Pd8VTi2 in C2/m, #12; DFT-r2SCAN; distance to the convex hull: 82 meV/atom; crystal binding energy relative to isolated atoms: 4.74 eV atom⁻¹; DOS at the Fermi level: 0.57 per eV per atom; unrenormalized Sommerfeld coefficient γ_0: 14.7 mJ/(mol K²); crystallographic density D_x: 10.09 g/cc
L21 InCu2Pr; DFT-r2SCAN; distance to the convex hull: 48 meV/atom; DOS at the Fermi level: 0.32 per eV per atom; unrenormalized Sommerfeld coefficient γ_0: 3.00 mJ/(mol K²); crystallographic density D_x: 8.17 g/cc
Ga4Au2PdCa in R-3m, #166; DFT-r2SCAN; distance to the convex hull: 130 meV/atom; crystal binding energy relative to isolated atoms: 3.48 eV atom⁻¹; DOS at the Fermi level: 0.38 per eV per atom; unrenormalized Sommerfeld coefficient γ_0: 7.28 mJ/(mol K²); crystallographic density D_x: 8.75 g/cc; E_form (SOC): -0.436 eV atom⁻¹
Mg23Y6As in Fm-3m, #225; DFT-r2SCAN; distance to the convex hull: 0.0 meV/atom; crystal binding energy relative to isolated atoms: 2.44 eV atom⁻¹; DOS at the Fermi level: 0.56 per eV per atom; unrenormalized Sommerfeld coefficient γ_0: 39.9 mJ/(mol K²); crystallographic density D_x: 2.66 g/cc
AlGa6La2 in P-3m1, #164; DFT-r2SCAN; distance to the convex hull: 34 meV/atom; crystal binding energy relative to isolated atoms: 3.74 eV atom⁻¹; DOS at the Fermi level: 0.27 per eV per atom; unrenormalized Sommerfeld coefficient γ_0: 5.67 mJ/(mol K²); crystallographic density D_x: 6.50 g/cc
V4FeRh4 in I4/mmm; DFT-r2SCAN; distance to the convex hull: 114 meV/atom; crystal binding energy relative to isolated atoms: 5.30 eV atom⁻¹; DOS at the Fermi level: 0.81 per eV per atom; unrenormalized Sommerfeld coefficient γ_0: 17.10 mJ/(mol K²); crystallographic density D_x: 9.26 g/cc
RuWB in Pnma, #62; DFT-r2SCAN; distance to the convex hull: 51 meV/atom; crystal binding energy relative to isolated atoms: 7.04 eV atom⁻¹; DOS at the Fermi level: 0.43 per eV per atom; unrenormalized Sommerfeld coefficient γ_0: 3.03 mJ/(mol K²); crystallographic density D_x: 14.02 g/cc; E_form (SOC): -0.215 eV atom⁻¹
Pd2NiGe4 in R-3m, #166; DFT-r2SCAN; distance to the convex hull: 119 meV/atom; crystal binding energy relative to isolated atoms: 4.25 eV atom⁻¹; DOS at the Fermi level: 0.35 per eV per atom; unrenormalized Sommerfeld coefficient γ_0: 5.74 mJ/(mol K²); crystallographic density D_x: 8.13 g/cc
Nb8Ta in I4/mmm, #139; DFT-r2SCAN; distance to the convex hull: 1 meV/atom; crystal binding energy relative to isolated atoms: 6.60 eV atom⁻¹; DOS at the Fermi level: 1.38 per eV per atom; unrenormalized Sommerfeld coefficient γ_0: 29.34 mJ/(mol K²); crystallographic density D_x: 9.45 g/cc; E_form (SOC): -0.001 eV atom⁻¹
CoCu3Sr2Ba2O12 in Pm, #6; DFT-r2SCAN; distance to the convex hull: 156 meV/atom; crystal binding energy relative to isolated atoms: 4.51 eV atom⁻¹; DOS at the Fermi level: 0.49 per eV per atom; unrenormalized Sommerfeld coefficient γ_0: 23.2 mJ/(mol K²); crystallographic density D_x: 6.30 g/cc
Ba2Ag4Sn3Bi in P-4m2; DFT-r2SCAN; distance to the convex hull: 52 meV/atom; crystal binding energy relative to isolated atoms: 3.17 eV atom⁻¹; DOS at the Fermi level: 0.47 per eV per atom; unrenormalized Sommerfeld coefficient γ_0: 11.2 mJ/(mol K²); crystallographic density D_x: 7.67 g/cc; E_form (SOC): -0.404 eV atom⁻¹
GaRu4Zr3 in P4/mmm, #123; DFT-r2SCAN; distance to the convex hull: 27 meV/atom; crystal binding energy relative to isolated atoms: 6.29 eV atom⁻¹; DOS at the Fermi level: 0.23 per eV per atom; unrenormalized Sommerfeld coefficient γ_0: 4.40 mJ/(mol K²); crystallographic density D_x: 9.47 g/cc
Ir4Ru2Ni3 in C2/m, #12; DFT-r2SCAN; distance to the convex hull: 57 meV/atom; crystal binding energy relative to isolated atoms: 6.09 eV atom⁻¹; DOS at the Fermi level: 1.06 per eV per atom; unrenormalized Sommerfeld coefficient γ_0: 22.50 mJ/(mol K²); crystallographic density D_x: 16.41 g/cc; E_form (SOC): 0.014 eV atom⁻¹
ZnTi2Zr2 in C2/c, #15; DFT-r2SCAN; distance to the convex hull: 54 meV/atom; crystal binding energy relative to isolated atoms: 4.52 eV atom⁻¹; DOS at the Fermi level: 0.93 per eV per atom; unrenormalized Sommerfeld coefficient γ_0: 10.95 mJ/(mol K²); crystallographic density D_x: 6.04 g/cc
BaZnAlSi2 in I-4m2; DFT-r2SCAN; distance to the convex hull: 73 meV/atom; crystal binding energy relative to isolated atoms: 3.58 eV atom⁻¹; DOS at the Fermi level: 0.39 per eV per atom; unrenormalized Sommerfeld coefficient γ_0: 4.55 mJ/(mol K²); crystallographic density D_x: 4.54 g/cc
B1 gadolinium arsenide (GdAs); r2SCAN+rVV10; distance to the convex hull: 0.0 meV/atom; crystal binding energy relative to isolated atoms: 5.44 eV atom⁻¹; DOS at the Fermi level: 0.08 per eV per atom; unrenormalized Sommerfeld coefficient γ_0: 0.38 mJ/(mol K²); crystallographic density D_x: 7.66 g/cc
Np3MnK4S8 in R-3m, #166; r2SCAN+rVV10; distance to the convex hull: 19 meV/atom; crystal binding energy relative to isolated atoms: 4.67 eV atom⁻¹; DOS at the Fermi level: 0.19 per eV per atom; unrenormalized Sommerfeld coefficient γ_0: 7.2 mJ/(mol K²); crystallographic density D_x: 4.78 g/cc; E_form (SOC): -1.737 eV atom⁻¹
YAg2SnS4 in I-4m2; DFT-r2SCAN; distance to the convex hull: 50 meV/atom; crystal binding energy relative to isolated atoms: 4.04 eV atom⁻¹; DOS at the Fermi level: 0.24 per eV per atom; unrenormalized Sommerfeld coefficient γ_0: 4.56 mJ/(mol K²); crystallographic density D_x: 5.39 g/cc; E_form (SOC): -0.914 eV atom⁻¹
AlSr2Ge3 in Fmmm, #69; DFT-r2SCAN; distance to the convex hull: 92 meV/atom; crystal binding energy relative to isolated atoms: 3.63 eV atom⁻¹; DOS at the Fermi level: 0.44 per eV per atom; unrenormalized Sommerfeld coefficient γ_0: 6.18 mJ/(mol K²); crystallographic density D_x: 4.55 g/cc
Ir3RhBa2Sb4 in P-4m2, #115; DFT-r2SCAN; distance to the convex hull: 32 meV/atom; crystal binding energy relative to isolated atoms: 4.75 eV atom⁻¹; DOS at the Fermi level: 0.48 per eV per atom; unrenormalized Sommerfeld coefficient γ_0: 11.2 mJ/(mol K²); crystallographic density D_x: 10.33 g/cc; E_form (SOC): -0.632 eV atom⁻¹
Pd2Ni2Zr2HfAs4 in Pm, #6; DFT-r2SCAN; distance to the convex hull: 36 meV/atom; crystal binding energy relative to isolated atoms: 5.10 eV atom⁻¹; DOS at the Fermi level: 0.11 per eV per atom; unrenormalized Sommerfeld coefficient γ_0: 3.0 mJ/(mol K²); crystallographic density D_x: 8.68 g/cc; E_form (SOC): -0.854 eV atom⁻¹
Na3Ce3PuS8 in R-3m; r2SCAN+rVV10; distance to the convex hull: 29 meV/atom; crystal binding energy relative to isolated atoms: 5.00 eV atom⁻¹; DOS at the Fermi level: 0.97 per eV per atom; unrenormalized Sommerfeld coefficient γ_0: 34.2 mJ/(mol K²); crystallographic density D_x: 4.31 g/cc
Ga6NiBa in P4/mmm, #123; DFT-r2SCAN; distance to the convex hull: 44 meV/atom; crystal binding energy relative to isolated atoms: 3.38 eV atom⁻¹; DOS at the Fermi level: 0.26 per eV per atom; unrenormalized Sommerfeld coefficient γ_0: 4.88 mJ/(mol K²); crystallographic density D_x: 6.66 g/cc
Au2AgCuZr2Mg2 in P-4m2, #115; DFT-r2SCAN; distance to the convex hull: 6 meV/atom; crystal binding energy relative to isolated atoms: 3.96 eV atom⁻¹; DOS at the Fermi level: 0.41 per eV per atom; unrenormalized Sommerfeld coefficient γ_0: 7.76 mJ/(mol K²); crystallographic density D_x: 9.13 g/cc; E_form (SOC): -0.433 eV atom⁻¹